{"compound": "BaAlF6", "space_group": "R-3m", "method": "r2SCAN meta-GGA", "distance to the convex hull [meV atom⁻¹]": 81, "cohesive energy of the solid [eV per atom]": 4.85, "D(E_F) [per eV per atom]": 0.45, "bare Sommerfeld coefficient [mJ/(mol K²)]": 8.56, "density [g/cm3]": 4.27}
{"compound": "Ba4AlSi3", "space_group": "Pmm2", "method": "r2SCAN meta-GGA", "distance to the convex hull [meV atom⁻¹]": 26, "cohesive energy of the solid [eV per atom]": 3.68, "D(E_F) [per eV per atom]": 0.31, "bare Sommerfeld coefficient [mJ/(mol K²)]": 5.84, "density [g/cm3]": 4.13}
{"compound": "Nb", "space_group": "Im-3m", "method": "r2SCAN meta-GGA", "distance to the convex hull [meV atom⁻¹]": 0.0, "cohesive energy of the solid [eV per atom]": 6.43, "D(E_F) [per eV per atom]": 1.42, "bare Sommerfeld coefficient [mJ/(mol K²)]": 3.34, "density [g/cm3]": 8.57, "lab value": "cohesive energy 725.9 kJ/mol, or 7.523 eV per atom (bcc, sublimation enthalpy at 298 K), Sommerfeld coefficient 7.79 mJ/(mol K²) (bcc), density 8.57 g/cm³ (cubic, 298 K)"}
{"compound": "Y2Pt4Zn3Al", "space_group": "P-4m2", "method": "r2SCAN meta-GGA", "distance to the convex hull [meV atom⁻¹]": 72, "cohesive energy of the solid [eV per atom]": 4.83, "D(E_F) [per eV per atom]": 0.46, "bare Sommerfeld coefficient [mJ/(mol K²)]": 10.7, "density [g/cm3]": 10.86, "energy of formation including the spin-orbit interaction [eV per atom]": -0.910}
{"compound": "SmPd2Ga2", "space_group": "I4/mmm", "method": "r2SCAN meta-GGA", "distance to the convex hull [meV atom⁻¹]": 26, "D(E_F) [per eV per atom]": 0.67, "bare Sommerfeld coefficient [mJ/(mol K²)]": 7.90, "density [g/cm3]": 8.97}
{"compound": "La2PuS3", "space_group": "P-3m1", "method": "r2SCAN meta-GGA", "distance to the convex hull [meV atom⁻¹]": 9, "cohesive energy of the solid [eV per atom]": 5.67, "D(E_F) [per eV per atom]": 0.58, "bare Sommerfeld coefficient [mJ/(mol K²)]": 8.22, "density [g/cm3]": 6.95, "energy of formation including the spin-orbit interaction [eV per atom]": -2.320}
{"compound": "FeCo5", "space_group": "C2/m", "method": "r2SCAN meta-GGA", "distance to the convex hull [meV atom⁻¹]": 3, "cohesive energy of the solid [eV per atom]": 4.79, "D(E_F) [per eV per atom]": 0.75, "bare Sommerfeld coefficient [mJ/(mol K²)]": 10.62, "density [g/cm3]": 8.72}
{"compound": "Ba2PtIrN2", "space_group": "Pmmm", "method": "r2SCAN meta-GGA", "distance to the convex hull [meV atom⁻¹]": 57, "cohesive energy of the solid [eV per atom]": 5.13, "D(E_F) [per eV per atom]": 0.29, "bare Sommerfeld coefficient [mJ/(mol K²)]": 4.02, "density [g/cm3]": 9.17, "energy of formation including the spin-orbit interaction [eV per atom]": -0.706}
{"compound": "Zr6Fe2Cu", "space_group": "Immm", "method": "r2SCAN meta-GGA", "distance to the convex hull [meV atom⁻¹]": 140, "cohesive energy of the solid [eV per atom]": 5.23, "D(E_F) [per eV per atom]": 0.78, "bare Sommerfeld coefficient [mJ/(mol K²)]": 16.56, "density [g/cm3]": 6.92}
{"compound": "Sc5Mo2", "space_group": "I4/mmm", "method": "r2SCAN meta-GGA", "distance to the convex hull [meV atom⁻¹]": 50, "cohesive energy of the solid [eV per atom]": 4.44, "D(E_F) [per eV per atom]": 0.63, "bare Sommerfeld coefficient [mJ/(mol K²)]": 10.43, "density [g/cm3]": 4.51}
{"compound": "SrYGa2", "space_group": "P4/mmm", "method": "r2SCAN meta-GGA", "distance to the convex hull [meV atom⁻¹]": 101, "cohesive energy of the solid [eV per atom]": 3.43, "D(E_F) [per eV per atom]": 0.45, "bare Sommerfeld coefficient [mJ/(mol K²)]": 4.28, "density [g/cm3]": 5.09}
{"compound": "V6MnRh", "space_group": "Amm2", "method": "r2SCAN meta-GGA", "distance to the convex hull [meV atom⁻¹]": 49, "cohesive energy of the solid [eV per atom]": 4.79, "D(E_F) [per eV per atom]": 0.56, "bare Sommerfeld coefficient [mJ/(mol K²)]": 10.64, "density [g/cm3]": 7.45}